CaCrO(AsO4) (C2/c), at 600 K by r²SCAN+U -> cubic anharmonic force as a percentage of the harmonic force at classical thermal displacements 21, percent 4-phonon contribution to τ⁻¹ of heat-carrying phonons 16, tunnelling contribution as a percentage of thermal conductivity 26